crystal, symmetry, functional, remark, total spin moment [μB per formula unit]
Ba2AlPuS5, Cmc21, r2SCAN+rVV10, -, 5.00
Lu3Os, Pnma, r2SCAN, -, 0.00
Ba2FeNbO6, P4/mmm, HSE06, other calculations of this phase find no net moment, 5.0
LaH2Se2Cl, P21/m, r2SCAN, -, 0.00
La2CoNiO6, R-3, vdW-DF-cx, -, 2.52
Y3CoRh, P21/m, r2SCAN, the magnetic order is undecided, 0.00
LaSb3Te6, P21/m, r2SCAN+rVV10, -, 0.00
Sc3B5Sb, Cmcm, r2SCAN, -, 0.00
Hg2ZnTe3, Cc, r2SCAN+rVV10, -, 0.00
HgAl(CO3)2, R-3, r2SCAN, the magnetic order is undecided, 0.00
C26H26O2N10S14, P-1, HSE06+D3, -, 0.00
cryolite-type Na3TiF6, -, r2SCAN+U, the magnetic order is undecided, 1.0
CsNi4Sb2, R-3m, r2SCAN, -, 0.00
AgInGeTe4, I-4, r2SCAN, -, 0.00
PbCeCu2Cl8, P-1, r2SCAN+rVV10, -, 0.00
K3Nb(O2)4, I-42m, r2SCAN+rVV10, -, 0.00
Pt3B2, R-3c, r2SCAN, -, 0.00
VAu, P4/nmm, rSCAN, other calculations of this phase find no net moment, 0.98
La6SnTe7, R3, r2SCAN+rVV10, -, 0.00
gadolinium gallium garnet (Gd3Ga5O12), -, r2SCAN, the magnetic order is undecided, 0.00
InB4O6, R-3, r2SCAN, -, 0.00
Li2InGeO3N, Pmn21, HSE06, -, 0.00
Cs2ThPu3O12, R-3, r2SCAN+U, -, 6.00
Fe2Co5, Immm, HSE06, another spin order may be lower, 15.06
BaTc2As2, I4/mmm, r2SCAN+rVV10, the magnetic order is undecided, 1.63
RbLiO, Pnma, rev-vdW-DF2, -, 0.00
orthorhombic La2CoO4, -, r2SCAN+U, -, 0.00
Ti2ZrMoSe3S5, Cm, rVV10, another spin order may be lower, 1.82
MoFe17NiAs10, P2, r2SCAN, the magnetic order is undecided, 46.88
SrRu2O8, R-3, r2SCAN, -, 2.00
Li3Mg2TaO6, C2/m, r2SCAN, -, 0.00
Na3Li2PuO6, C2/m, r2SCAN+U, -, 1.00